Calculated properties

When Zr$_2$NiSb (space group Amm2) is calculated with DFT-HSE06, the unit cell volume (Z = 2) is 156.4 Å³. When δ-Pd$_2$Al$_3$ (space group P-3m1) is calculated with PET-OMat-S (machine-learned potential), the unit cell volume (5 atoms) is 81.31 Å³. When theta-Ni$_2$Si is calculated with DFT-r2SCAN, the unit cell volume is 63.90 Å³, the number of atoms in the cell is 6 and the volume per atom is 10.65 Å³. We ran Tersoff (force field) on R8 Ge and found that its unit cell volume (hexagonal axes, 24 atoms) is 502.2 Å³. We ran optPBE-vdW on Be5Ti (space group P6/mmm) and found that its unit cell volume (Z = 1) is 57.07 Å³. We ran PET-OMAD-S (machine-learned potential) on ZnPb$_2$ (space group I4/mcm) and found that its unit cell volume is 299.3 Å³ and its number of formula units Z is 4. When ZrCo3B2 (space group R-3m) is calculated with DFT-PBE, the unit cell volume (hexagonal axes, 54 atoms) is 553.0 Å³. We ran DFT-HSE06 on InGaAl3Sb5 (space group R3m) and found that its unit cell volume (hexagonal axes) is 910.6 Å³ and its number of formula units Z is 3. We ran DFT (LDA) on rock-salt ThC and found that its unit cell volume (8 atoms) is 145.9 Å³. When Ca$_3$MgCu$_2$ (space group P4/mmm) is calculated with BEEF-vdW, the unit cell volume (Z = 1) is 156.9 Å³ and the volume per atom is 26.14 Å³. When Cs$_2$HfI$_6$ (space group P-3m1) is calculated with r²SCAN+rVV10, the unit cell volume (9 atoms) is 386.8 Å³ and the volume per atom is 42.98 Å³. We ran DFT-HSE06 on K3Ta2AsS11 (space group Cc) and found that its unit cell volume is 1792 Å³ and its number of formula units Z is 4. When ZnCdGa$_4$O$_8$ (space group F-43m) is calculated with DFT-r2SCAN, the unit cell volume is 614.9 Å³, the number of atoms in the cell is 56 and the volume per atom is 10.98 Å³. When Sc$_5$InN$_6$ (space group P2/m) is calculated with WC, the unit cell volume (Z = 1) is 136.5 Å³. We ran r²SCAN-L on Cu$_3$PtCd$_8$ (space group Pm-3m) and found that its unit cell volume (Z = 1) is 252.6 Å³. When Hf2GaC (space group P63/mmc) is calculated with r²SCAN+rVV10, the unit cell volume (8 atoms) is 128.6 Å³.